{"formula": "VPd3", "sg": "Pm-3m", "case": "+1.6% biaxial strain in the (111) plane", "xc": "SevenNet-0 (machine-learned potential)", "remark": "not the ground state", "lowest optical phonon at the zone centre (negative if imaginary) [cm⁻¹]": -42.10}